Computed values

Within r²SCAN+rVV10, Bi₅La₄Sr in No. 71 is found to have an electric field gradient (EFG) Vzz at strontium nuclei of -1.58 ×10²¹ V/m², a Sr-site field-gradient asymmetry parameter of 0.42, an absolute value of eQV_zz/h at the strontium nucleus of 11.7 MHz and a max. NQR freq. (Sr) of 1.92 MHz.
Zn₂Ni₃Hf₂ in No. 166 was studied in r2SCAN, where its electric field gradient (EFG) Vzz at hafnium nuclei equals 25.3 ×10²¹ V/m², its Hf-site field-gradient asymmetry parameter equals 0.00, its absolute value of eQV_zz/h at the hafnium nucleus equals 2065 MHz, its max. NQR freq. (Hf) equals 442 MHz, its electric field gradient (EFG) Vzz at zinc nuclei equals -4.35 ×10²¹ V/m² and its Zn-site field-gradient asymmetry parameter equals 0.00.
Within r²SCAN+rVV10, IrLa₃Sb in No. 62 is found to have an electric field gradient (EFG) Vzz at antimony nuclei of -2.27 ×10²¹ V/m², a Sb-site field-gradient asymmetry parameter of 0.03, an absolute value of eQV_zz/h at the antimony nucleus of 29.8 MHz and a max. NQR freq. (Sb) of 8.95 MHz.
C11H8IN3O in P-1 was studied in r²SCAN+rVV10, where its electric field gradient (EFG) Vzz at oxygen nuclei equals -15.4 ×10²¹ V/m², its O-site field-gradient asymmetry parameter equals 0.18, its absolute value of eQV_zz/h at the oxygen nucleus equals 9.54 MHz, its max. NQR freq. (O) equals 2.84 MHz, its electric field gradient (EFG) Vzz at iodine nuclei equals 107 ×10²¹ V/m² and its I-site field-gradient asymmetry parameter equals 0.04.
Within r2SCAN, HfMgF₆ in No. 148 is found to have an electric field gradient (EFG) Vzz at magnesium nuclei of -0.025 ×10²¹ V/m², a Mg-site field-gradient asymmetry parameter of 0.00, an absolute value of eQV_zz/h at the magnesium nucleus of 0.119 MHz, a max. NQR freq. (Mg) of 0.036 MHz, an electric field gradient (EFG) Vzz at hafnium nuclei of -0.34 ×10²¹ V/m² and a Hf-site field-gradient asymmetry parameter of 0.00.
Within r2SCAN, La₅Ge₂Bi in No. 140 is found to have an electric field gradient (EFG) Vzz at germanium nuclei of -4.87 ×10²¹ V/m², a Ge-site field-gradient asymmetry parameter of 0.51, an absolute value of eQV_zz/h at the germanium nucleus of 23.1 MHz, a max. NQR freq. (Ge) of 3.76 MHz, an electric field gradient (EFG) Vzz at bismuth nuclei of 1.33 ×10²¹ V/m² and a Bi-site field-gradient asymmetry parameter of 0.00.
Within r2SCAN, Rh6IrCu in P4/mmm is found to have an electric field gradient (EFG) Vzz at copper nuclei of 1.61 ×10²¹ V/m², a Cu-site field-gradient asymmetry parameter of 0.00, an absolute value of eQV_zz/h at the copper nucleus of 8.56 MHz and a max. NQR freq. (Cu) of 4.28 MHz.
Within r²SCAN+U+rVV10, VInKCl₆ in No. 163 is found to have an electric field gradient (EFG) Vzz at potassium nuclei of -0.95 ×10²¹ V/m², a K-site field-gradient asymmetry parameter of 0.00, an absolute value of eQV_zz/h at the potassium nucleus of 1.38 MHz, a max. NQR freq. (K) of 0.690 MHz, an electric field gradient (EFG) Vzz at indium nuclei of 0.93 ×10²¹ V/m² and an In-site field-gradient asymmetry parameter of 0.03.
K₂Cd(SeCN)₄·2H₂O in No. 15 was studied in r²SCAN+rVV10, where its electric field gradient (EFG) Vzz at potassium nuclei equals 1.06 ×10²¹ V/m², its K-site field-gradient asymmetry parameter equals 0.23, its absolute value of eQV_zz/h at the potassium nucleus equals 1.54 MHz, its max. NQR freq. (K) equals 0.779 MHz, its electric field gradient (EFG) Vzz at cadmium nuclei equals -4.06 ×10²¹ V/m² and its Cd-site field-gradient asymmetry parameter equals 0.57.
Within r2SCAN, LaPt4In in F-43m is found to have an electric field gradient (EFG) Vzz at lanthanum nuclei of 0.00 ×10²¹ V/m² and an electric field gradient (EFG) Vzz at indium nuclei of 0.00 ×10²¹ V/m².
Within r2SCAN, Hg₃Gd in No. 194 is found to have an electric field gradient (EFG) Vzz at gadolinium nuclei of 3.38 ×10²¹ V/m², a Gd-site field-gradient asymmetry parameter of 0.00, an absolute value of eQV_zz/h at the gadolinium nucleus of 104 MHz and a max. NQR freq. (Gd) of 51.9 MHz.
AgClO₄·H₂O in No. 61 was studied in r²SCAN+rVV10, where its electric field gradient (EFG) Vzz at silver nuclei equals -7.93 ×10²¹ V/m², its Ag-site field-gradient asymmetry parameter equals 0.30, its electric field gradient (EFG) Vzz at chlorine nuclei equals -0.49 ×10²¹ V/m², its Cl-site field-gradient asymmetry parameter equals 0.91, its absolute value of eQV_zz/h at the chlorine nucleus equals 0.971 MHz and its max. NQR freq. (Cl) equals 0.549 MHz.
Within r2SCAN, InAg₅Eu in No. 62 is found to have an electric field gradient (EFG) Vzz at europium nuclei of 1.48 ×10²¹ V/m², a Eu-site field-gradient asymmetry parameter of 0.11, an absolute value of eQV_zz/h at the europium nucleus of 32.3 MHz, a max. NQR freq. (Eu) of 9.67 MHz, an electric field gradient (EFG) Vzz at indium nuclei of -5.32 ×10²¹ V/m² and an In-site field-gradient asymmetry parameter of 0.52.
RhRuCr₂ in No. 59 was studied in r2SCAN, where its electric field gradient (EFG) Vzz at chromium nuclei equals 1.92 ×10²¹ V/m², its Cr-site field-gradient asymmetry parameter equals 0.60, its absolute value of eQV_zz/h at the chromium nucleus equals 6.97 MHz, its max. NQR freq. (Cr) equals 3.69 MHz, its electric field gradient (EFG) Vzz at ruthenium nuclei equals -2.20 ×10²¹ V/m² and its Ru-site field-gradient asymmetry parameter equals 0.76.
ZrMgSc₂N in No. 123 was studied in r2SCAN, where its electric field gradient (EFG) Vzz at scandium nuclei equals -5.91 ×10²¹ V/m², its Sc-site field-gradient asymmetry parameter equals 0.38, its absolute value of eQV_zz/h at the scandium nucleus equals 31.4 MHz, its max. NQR freq. (Sc) equals 6.64 MHz, its electric field gradient (EFG) Vzz at magnesium nuclei equals 0.15 ×10²¹ V/m² and its Mg-site field-gradient asymmetry parameter equals 0.00.
CHKN₄O in No. 14 was studied in r²SCAN+rVV10, where its electric field gradient (EFG) Vzz at oxygen nuclei equals 13.1 ×10²¹ V/m², its O-site field-gradient asymmetry parameter equals 0.74, its absolute value of eQV_zz/h at the oxygen nucleus equals 8.10 MHz, its max. NQR freq. (O) equals 2.24 MHz, its electric field gradient (EFG) Vzz at hydrogen nuclei equals 2.11 ×10²¹ V/m² and its H-site field-gradient asymmetry parameter equals 0.26.
Within r2SCAN, NaAgRhF6 in P42nm is found to have an electric field gradient (EFG) Vzz at sodium nuclei of 0.45 ×10²¹ V/m², a Na-site field-gradient asymmetry parameter of 0.74, an absolute value of eQV_zz/h at the sodium nucleus of 1.13 MHz, a max. NQR freq. (Na) of 0.614 MHz, an electric field gradient (EFG) Vzz at silver nuclei of 3.20 ×10²¹ V/m² and an Ag-site field-gradient asymmetry parameter of 0.84.
Within r²SCAN+rVV10, InYCsTe₃ in No. 11 is found to have an electric field gradient (EFG) Vzz at cesium nuclei of -5.06 ×10²¹ V/m², a Cs-site field-gradient asymmetry parameter of 0.31, an absolute value of eQV_zz/h at the cesium nucleus of 0.420 MHz, a max. NQR freq. (Cs) of 0.089 MHz, an electric field gradient (EFG) Vzz at yttrium nuclei of -1.37 ×10²¹ V/m² and an Y-site field-gradient asymmetry parameter of 0.52.
Ga₉Cu₂Ba₃ in No. 71 was studied in r2SCAN, where its electric field gradient (EFG) Vzz at copper nuclei equals 1.23 ×10²¹ V/m², its Cu-site field-gradient asymmetry parameter equals 0.76, its absolute value of eQV_zz/h at the copper nucleus equals 6.52 MHz and its max. NQR freq. (Cu) equals 3.56 MHz.
Zn₂Au₄CuCa in No. 166 was studied in r2SCAN, where its electric field gradient (EFG) Vzz at calcium nuclei equals -0.19 ×10²¹ V/m², its Ca-site field-gradient asymmetry parameter equals 0.00, its absolute value of eQV_zz/h at the calcium nucleus equals 0.190 MHz, its max. NQR freq. (Ca) equals 0.041 MHz, its electric field gradient (EFG) Vzz at zinc nuclei equals 4.03 ×10²¹ V/m² and its Zn-site field-gradient asymmetry parameter equals 0.00.
HgCu₂I₄ in No. 111 was studied in r²SCAN+rVV10, where its electric field gradient (EFG) Vzz at copper nuclei equals -0.59 ×10²¹ V/m², its Cu-site field-gradient asymmetry parameter equals 0.30, its absolute value of eQV_zz/h at the copper nucleus equals 3.16 MHz, its max. NQR freq. (Cu) equals 1.60 MHz, its electric field gradient (EFG) Vzz at iodine nuclei equals -31.4 ×10²¹ V/m² and its I-site field-gradient asymmetry parameter equals 0.92.
Within r²SCAN+rVV10, C₁₁H₁₉NO₅ in No. 4 is found to have an electric field gradient (EFG) Vzz at nitrogen nuclei of -9.95 ×10²¹ V/m², a N-site field-gradient asymmetry parameter of 0.05, an absolute value of eQV_zz/h at the nitrogen nucleus of 4.92 MHz and a max. NQR freq. (N) of 3.76 MHz.
Zn₃CaCs₂F₁₂ in No. 166 was studied in r2SCAN, where its electric field gradient (EFG) Vzz at cesium nuclei equals -0.85 ×10²¹ V/m², its Cs-site field-gradient asymmetry parameter equals 0.00, its absolute value of eQV_zz/h at the cesium nucleus equals 0.070 MHz, its max. NQR freq. (Cs) equals 0.015 MHz, its electric field gradient (EFG) Vzz at calcium nuclei equals 2.93 ×10²¹ V/m² and its Ca-site field-gradient asymmetry parameter equals 0.00.
VHfCrO₆ in No. 102 was studied in r²SCAN+U, where its electric field gradient (EFG) Vzz at chromium nuclei equals 2.23 ×10²¹ V/m², its Cr-site field-gradient asymmetry parameter equals 0.47, its absolute value of eQV_zz/h at the chromium nucleus equals 8.10 MHz, its max. NQR freq. (Cr) equals 4.20 MHz, its electric field gradient (EFG) Vzz at hafnium nuclei equals 13.1 ×10²¹ V/m² and its Hf-site field-gradient asymmetry parameter equals 0.01.
Al₃RuHf₃Si₂ in No. 189 was studied in r2SCAN, where its electric field gradient (EFG) Vzz at hafnium nuclei equals 12.6 ×10²¹ V/m², its Hf-site field-gradient asymmetry parameter equals 0.29, its absolute value of eQV_zz/h at the hafnium nucleus equals 1029 MHz, its max. NQR freq. (Hf) equals 219 MHz, its electric field gradient (EFG) Vzz at ruthenium nuclei equals 1.11 ×10²¹ V/m² and its Ru-site field-gradient asymmetry parameter equals 0.00.
NbNiCuZn in P4mm was studied in r2SCAN, where its electric field gradient (EFG) Vzz at zinc nuclei equals -0.13 ×10²¹ V/m², its Zn-site field-gradient asymmetry parameter equals 0.00, its absolute value of eQV_zz/h at the zinc nucleus equals 0.378 MHz and its max. NQR freq. (Zn) equals 0.113 MHz.
Within r2SCAN, Ca₂Sr₃Ba₂ in No. 12 is found to have an electric field gradient (EFG) Vzz at barium nuclei of 2.45 ×10²¹ V/m², a Ba-site field-gradient asymmetry parameter of 0.71, an absolute value of eQV_zz/h at the barium nucleus of 14.0 MHz, a max. NQR freq. (Ba) of 7.57 MHz, an electric field gradient (EFG) Vzz at calcium nuclei of 0.18 ×10²¹ V/m² and a Ca-site field-gradient asymmetry parameter of 0.22.
Within r²SCAN+U+rVV10, Fe₂SrRbBr₈ in No. 1 is found to have an electric field gradient (EFG) Vzz at rubidium nuclei of 1.50 ×10²¹ V/m², a Rb-site field-gradient asymmetry parameter of 0.87, an absolute value of eQV_zz/h at the rubidium nucleus of 4.84 MHz, a max. NQR freq. (Rb) of 2.71 MHz, an electric field gradient (EFG) Vzz at strontium nuclei of 2.52 ×10²¹ V/m² and a Sr-site field-gradient asymmetry parameter of 0.95.
Within r2SCAN, Mg8Pt2Sn in C2/m is found to have an electric field gradient (EFG) Vzz at tin nuclei of 6.82 ×10²¹ V/m² and a Sn-site field-gradient asymmetry parameter of 0.35.
CoDySi₂ in No. 63 was studied in r2SCAN, where its electric field gradient (EFG) Vzz at cobalt nuclei equals -0.64 ×10²¹ V/m², its Co-site field-gradient asymmetry parameter equals 0.32, its absolute value of eQV_zz/h at the cobalt nucleus equals 6.50 MHz and its max. NQR freq. (Co) equals 1.38 MHz.
C₆H₈CdN₆O₆ in No. 14 was studied in r²SCAN+rVV10, where its electric field gradient (EFG) Vzz at cadmium nuclei equals 8.48 ×10²¹ V/m² and its Cd-site field-gradient asymmetry parameter equals 0.75.
PdCu₂GeS₄ in No. 121 was studied in r2SCAN, where its electric field gradient (EFG) Vzz at copper nuclei equals -0.51 ×10²¹ V/m², its Cu-site field-gradient asymmetry parameter equals 0.00, its absolute value of eQV_zz/h at the copper nucleus equals 2.72 MHz, its max. NQR freq. (Cu) equals 1.36 MHz, its electric field gradient (EFG) Vzz at germanium nuclei equals -0.68 ×10²¹ V/m² and its Ge-site field-gradient asymmetry parameter equals 0.00.